Task: estimate the r²SCAN+U result for ZnMnP2O7 (P-1).
Answer: mean Bader charge on zinc atoms 1.48 e, mean Bader charge on manganese atoms 1.61 e, mean Bader charge on phosphorus atoms 3.90 e and mean Bader charge on oxygen atoms -1.55 e